formula	symmetry	functional	bulk modulus B0 [GPa]
Sc4NiPt2	#166	r²SCAN	116
BeAl2Te4	#82	r²SCAN	39
strontium hexafluorotitanate	#166	r²SCAN	68
ordered CuIn0.5Ga0.5Te2	#82	r²SCAN+rVV10	55
PtCu2Ag	Cmmm	r²SCAN	172
NiCuAu2	Cmmm	r²SCAN	168
Y3FeSe	#11	r²SCAN	54
Cs2Zn(N3)4	#29	r²SCAN	13